## Pt6TiIn (space group P4/mmm, #123)
r2SCAN results
unit cell volume (Z = 1): 125.2 Å³

## Sn2Ru (space group I4/mcm, #140)
r2SCAN results
unit cell volume: 234.9 Å³
number of atoms in the cell: 12

## MgYNi2Ga2 (space group C2/m)
PBEsol results
volume of the unit cell: 195.0 Å³
number of formula units Z: 2

## Pt4InHf5 (space group C2/m, #12)
MACE-MPA-0 (machine-learned potential) results
unit-cell volume: 424.3 Å³
number of atoms in the cell: 20
volume per atom: 21.21 Å³

## zinc-blende aluminium arsenide (space group F-43m, #216)
CHGNet 0.3.0+D3(BJ) (machine-learned potential) results
cell volume (Z = 4): 180.2 Å³

## Co2TiSi (space group Fm-3m, #225)
PET-OMat-S (machine-learned potential) results
volume of the unit cell (16 atoms): 189.6 Å³

## ordered LiTe0.5S1.5 (space group P21/c, #14)
HSE06 results
volume of the unit cell: 493.7 Å³
number of atoms in the cell: 24
volume per atom: 20.57 Å³

## MgAu2ZnGa (space group P3m1)
PET-MAD-S 1.6 (machine-learned potential) results
unit-cell volume: 91.27 Å³
number of atoms in the cell: 5
volume per atom: 18.25 Å³

## In3TiO6 (space group R3, #146)
MACE-MPA-0 (machine-learned potential) results
cell volume (hexagonal axes, Z = 3): 379.1 Å³

## AlZnBa2 (space group R3m, #160)
HSE06 results
unit cell volume (hexagonal axes): 510.9 Å³
number of atoms in the cell: 12
volume per atom: 42.57 Å³

## Zn2GeSiAs4 (space group I-42m, #121)
PBEsol results
cell volume: 349.1 Å³
number of formula units Z: 2

## Ge3Sn (space group Cm, #8)
GFN1-xTB (tight binding) results
cell volume V: 417.5 Å³
number of formula units Z: 4
volume per atom: 26.09 Å³

## OH2SCl4 (space group P1, #1)
r2SCAN+D3 results
unit-cell volume (Z = 1): 157.4 Å³
volume per atom: 19.68 Å³

## La4Pt4I3Br (space group Cm)
r2SCAN+D3(BJ) results
unit-cell volume: 763.9 Å³
number of atoms in the cell: 24

## GeSc2Te4 (space group I-4m2, #119)
PBEsol results
cell volume: 391.5 Å³
number of formula units Z: 2

## ordered Mg0.5Zn0.5Ga3 (space group P4/mmm, #123)
r2SCAN results
volume of the unit cell: 139.0 Å³
number of atoms in the cell: 8

## PbRhHfLi (space group F-43m, #216)
LAK results
volume of the conventional unit cell: 284.8 Å³
number of atoms in the cell: 16

## PtRu2Nb (space group Fm-3m, #225)
PBEsol results
cell volume (16 atoms): 238.0 Å³

## Ga2Y (space group P6/mmm, #191)
PET-OMAD-S (machine-learned potential) results
volume of the unit cell (3 atoms): 60.53 Å³

## Sr2Ir2InSi (space group P4mm)
PBEsol results
unit cell volume: 141.8 Å³
number of formula units Z: 1

## MgCd2SeTe2 (space group Imm2, #44)
LDA results
unit cell volume (Z = 2): 363.2 Å³
volume per atom: 30.27 Å³

## Ge3As4 (space group Fd-3m, #227)
PBEsol results
unit cell volume: 1237 Å³
number of formula units Z: 8

## Ca6Sb2Te3 (space group C2/m, #12)
r2SCAN+rVV10 results
conventional cell volume (22 atoms): 784.1 Å³
volume per atom: 35.64 Å³

## TlFe2Sb2 (space group I4cm, #108)
PBE results
unit cell volume: 423.4 Å³
number of atoms in the cell: 20

## ordered Nb0.5Ta0.5Co (space group P4/mmm, #123)
PBE results
conventional cell volume: 58.40 Å³
number of atoms in the cell: 4

## Co5LaGe3 (space group Cmcm, #63)
r2SCAN results
unit cell volume: 544.3 Å³
number of atoms in the cell: 36

## Ir3CuO8 (space group Immm, #71)
r2SCAN results
volume of the unit cell (Z = 2): 250.8 Å³

## AlTiBrCl5 (space group P1, #1)
MACE-MPA-0 (machine-learned potential) results
unit cell volume: 187.6 Å³
number of atoms in the cell: 8

## SnCsAsBr6 (space group P312, #149)
r2SCAN+rVV10 results
cell volume (9 atoms): 361.3 Å³

## diamond-cubic germanium (space group Fd-3m, #227)
SevenNet-l3i5 (machine-learned potential) results
volume of the conventional unit cell: 190.1 Å³
number of atoms in the cell: 8
volume per atom: 23.76 Å³

## MoPtTe4 (space group P-6m2, #187)
LDA results
cell volume V: 142.8 Å³
number of atoms in the cell: 6
volume per atom: 23.80 Å³

## MnSeTe (space group P3m1, #156)
LDA results
remark: doubtful
volume of the conventional unit cell (3 atoms): 60.74 Å³